First-principles data

CrBC [R-3m, rhombohedral] / rev-vdW-DF2 / conventional cell volume (hexagonal axes): 138.4 Å³ / number of formula units Z: 6
CdSbO2Cl [C2/m] / DFT-r2SCAN / unit cell volume (Z = 4): 354.8 Å³ / volume per atom: 17.74 Å³
CsSnP [P3m1, trigonal] / optB88-vdW / volume of the conventional unit cell: 102.1 Å³ / number of formula units Z: 1
KGaBiH [P3m1] / r2SCAN+rVV10 / conventional cell volume: 101.0 Å³ / number of atoms in the cell: 4 / volume per atom: 25.24 Å³
PbUO2(SeO3)2 [Pmc21] / r2SCANh / cell volume V (Z = 4): 813.1 Å³ / volume per atom: 16.94 Å³
CaCoSi [P4/nmm, tetragonal] / MACE-MPA-0 (machine-learned potential) (remark: doubtful: it relaxed to a cell whose proportions differ from the given one's by over 8%) / unit-cell volume: 109.7 Å³ / number of formula units Z: 2
rutile-type ZrO2 / DFT-PBE / unit cell volume: 77.82 Å³ / number of formula units Z: 2
PtCuAl4 [R-3m, rhombohedral] / MS0 / volume of the unit cell (hexagonal axes, 18 atoms): 295.6 Å³
In3GaAs2Sb2 [Cm, monoclinic] / HISS+SOC / volume of the unit cell: 471.0 Å³ / number of formula units Z: 2
Tl2SnS3 [C2/m, monoclinic] / AM05 / unit cell volume (24 atoms): 672.2 Å³
Ga3P2As [Pmm2, orthorhombic] / GFN1-xTB (tight binding) / unit cell volume (Z = 2): 275.6 Å³
RuIrCuAl [P4mm, tetragonal] / DFT-PBEsol / cell volume V: 52.00 Å³ / number of atoms in the cell: 4 / volume per atom: 13.00 Å³
La3AlC [Pm-3m] / DFT-r2SCAN / unit cell volume (5 atoms): 142.2 Å³
CaY2Te3 [P-3m1, trigonal] / r2SCAN+rVV10 / unit cell volume: 179.5 Å³ / number of formula units Z: 1
spinel ZnGa2O4 / r2SCAN+D3 / unit-cell volume: 572.9 Å³ / number of formula units Z: 8
A15 V3Ga [Pm-3n] / DFT-PBEsol / conventional cell volume (Z = 2): 105.3 Å³
Fe2CoNi [P-6m2, hexagonal] / DFT-PBEsol / unit cell volume: 42.29 Å³ / number of formula units Z: 1
LuScV3O8 [Cm, monoclinic] / DFT-PBEsol / volume of the unit cell (Z = 2): 286.4 Å³ / volume per atom: 11.01 Å³
Cd5MgTe6 [C2/m] / DFT-PBE / volume of the conventional unit cell: 704.7 Å³ / number of atoms in the cell: 24
ZnSb2TiS6 [R3] / PBEsol+U / cell volume (hexagonal axes): 623.7 Å³ / number of formula units Z: 3 / volume per atom: 20.79 Å³
C22H10Cl4N2 [P-1, triclinic] / BEEF-vdW / unit cell volume: 519.7 Å³ / number of atoms in the cell: 38
MgCd3S2Se2 [R3m, rhombohedral] / DFT-r2SCAN / unit cell volume (hexagonal axes): 634.3 Å³ / number of formula units Z: 3 / volume per atom: 26.43 Å³
Nb3TaC3 [Cmcm] / PET-OMAD-S (machine-learned potential) / conventional cell volume (28 atoms): 344.0 Å³ / volume per atom: 12.28 Å³
Ta2WMoCo8 [P3m1, trigonal] / r2SCAN+rVV10 / unit cell volume: 149.2 Å³ / number of atoms in the cell: 12